Calculations on IrCo5Al6 (Cmmm) with DFT (r2SCAN) yield a conventional cell volume of 280.3 Å³, a number of formula units Z of 2 and a volume per atom of 11.68 Å³.

With rev-vdW-DF2, we obtain for P2Cl4 (P21/c) a conventional cell volume of 322.7 Å³ and a number of atoms in the cell of 12.

Calculations on MgSiO3 (R32) with DFT (r2SCAN) yield a conventional cell volume (hexagonal axes, Z = 6) of 259.2 Å³ and a volume per atom of 8.640 Å³.

Calculations on Ba2TiTaO6 (P4/mmm) with vdW-DF-cx yield a conventional cell volume of 132.3 Å³ and a number of formula units Z of 1.

With AM05, we obtain for zinc oxide (F-43m) a conventional cell volume of 94.31 Å³ and a number of formula units Z of 4.

Calculations on Mg2Zn (P-3) with DFT (r2SCAN) yield a conventional cell volume of 403.4 Å³ and a number of formula units Z of 7.

With optB88-vdW, we obtain for TaVC2 (P4/mmm) a conventional cell volume of 41.05 Å³, a number of atoms in the cell of 4 and a volume per atom of 10.26 Å³.

Calculations on SrCa8As6 (R-3) with r2SCAN+rVV10 yield a conventional cell volume (hexagonal axes) of 1295 Å³, a number of formula units Z of 3 and a volume per atom of 28.78 Å³.